Simulation summary

Q: What does DFT (r2SCAN) give for TiTaN (P4/nmm)?
A: The ratio of the second-largest to the largest principal plasma energy is 1, the flat-surface absorptance averaged over the solar spectrum is 39 %, the visible light transmittance of a film 200 nm thick is 0.00 %, the −ε_1/ε_2 at 555 nm is 0.40, the R at 555 nm is 57 % and the polarised reflectance contrast ΔR at 555 nm is 5 points.

Q: What does r2SCAN+rVV10 give for HgCd4O5 (I4/m) (remark: only rough, in a semimetal)?
A: The ratio of the second-largest to the largest principal plasma energy is 0.85.

Task: estimate the DFT (r2SCAN) result for MgPd8 (I4/mmm).
Answer: ratio of the second-largest to the largest principal plasma energy 0.96, flat-surface absorptance averaged over the solar spectrum 28 %, visible light transmittance of a film 10 nm thick 24 %, −ε_1/ε_2 at 633 nm 0.74, R at 633 nm 70 % and polarised reflectance contrast ΔR at 633 nm 4 points

Q: What does DFT (r2SCAN) give for ZnNi4Zr (F-43m, cubic)?
A: The ratio of the second-largest to the largest principal plasma energy is 1, the flat-surface absorptance averaged over the solar spectrum is 37 %, the visible light transmittance of a film 10 nm thick is 29 %, the −ε_1/ε_2 at 633 nm is 0.43, the R at 633 nm is 63 % and the polarised reflectance contrast ΔR at 633 nm is 0 points.